formula & symmetry & case & method & remark & result \\
\hline
WO$_{3}$ glass & - & Ti in an interstitial position & HSE & this method missed its lab check; a learned potential made the glass & std. dev. over sites, vertical level vs. VBM, +3 → +4 0.41 eV \\
CoCrF$_{7}$ & #1 & - & r2SCAN+U+rVV10 & - & volume 14.4 Å³/atom \\
LiGe$_{3}$SbTe$_{5}$ & #8 & - & r²SCAN & - & mass density 5.79 g/cc; formation energy with respect to competing phases 49 meV per atom; cohesive energy per atom 2.92 eV/atom \\
CaMg$_{3}$(CO$_{3}$)$_{4}$ & #155 & - & r²SCAN & - & mean on-site force constant Φ$_{ii}$ of Ca 117 N/m; mean on-site force constant Φ$_{ii}$ of Mg 165 N/m; mean on-site force constant Φ$_{ii}$ of C 929 N/m; mean on-site force constant Φ$_{ii}$ of O 418 N/m \\
BaGa$_{2}$Se$_{4}$ & #97 & - & r2SCAN+rVV10 & - & band gap pressure coefficient -28.1 meV/GPa; computed derivative of the band gap with respect to ln V 0.92 eV; computed dE_g^dir/d ln V 0.05 eV; bulk modulus −V(∂P/∂V) 32.6 GPa \\
Sc$_{6}$As$_{3}$TeS$_{2}$ & #12 & - & r²SCAN & - & C11 190 GPa; C12 33.0 GPa; C13 36.8 GPa; C22 164 GPa; C23 67.4 GPa; C33 160 GPa \\
CaBi2HfO6 & R3 & - & r2SCAN shifted to the HSE06 gap + SOC & - & long-wavelength index of refraction 2.26; high-frequency dielectric constant 5.11; index of refraction at 589 nm 2.36; long-wavelength refractive-index anisotropy 0.056; Δn(589 nm) 0.075; Abbe value 16 \\
Ti$_{4}$CoC$_{4}$ & #129 & - & GGA-PBEsol & - & B$_{0}$ 247 GPa \\
La$_{6}$Fe$_{2}$Au & #71 & - & r²SCAN & - & maximum spin moment within an atomic sphere 2.57 Bohr magnetons \\
Mg3Y3PtGa2 & P31m & neutral Y vacancy, 27-atom cell, from the pure elements & PET-OMat-S (machine-learned potential) & - & formation energy E$_{f}$ 2.96 eV \\
BiAsO$_{3}$ & #14 & at 300 K & r2SCAN+rVV10 & - & third-order anharmonic force in classically sampled thermal configurations as a percent of the harmonic force 15; Γ$_{4ph}$ as a percentage of Γ$_{total}$ for heat-carrying phonons 14; coherence contribution to lattice thermal conductivity in percent 12 \\
Ti$_{15}$Mo$_{6}$Al$_{7}$ & #148 & - & GGA-PBEsol & - & net spin moment 0.00 μB/atom \\